At the MACE-MPA-0 (machine-learned potential) level, dicobalt nitride (Co₂N) in P3̄1m, No. 162 shows an E_f of 0.07 eV per atom.